monoclinic Zr2Ti3Ge4 in P21/c, monoclinic | r²SCAN | ρ 6.67 g/cc | E_hull (compound itself excluded from the hull) -81 meV per atom | cohesive energy E_c 5.44 eV/atom | electronic DOS g(E_F) 0.61 per eV per atom
tetragonal perovskite strontium tantalum oxynitride, hole carriers | HSE06 with spin–orbit coupling | (PF/τ)_max (300 K) 15 ×10¹⁰ W/(m K² s) | (PF/τ)_max (600 K) 46 ×10¹⁰ W/(m K² s) | (PF/τ)_max (900 K) 82 ×10¹⁰ W/(m K² s)